{"formula": "ScNi3Ga2", "sg": "P63/mmc", "xc": "DFT (r2SCAN)", "(1/ρ)(dρ/dT) at 300 K [% per K]": 0.37, "resistivity ρ at T = 77 K [micro-ohm cm]": 1.8, "resistivity of a 8 nm nanowire along the most favorable of the three axes at 300 K [micro-ohm cm]": 19, "current-weighted carrier mean free path ℓ (300 K) [nm]": 11, "Drude relaxation time at 300 K [fs]": 20, "κe (Wiedemann–Franz, 300 K) [W/m-K]": 59}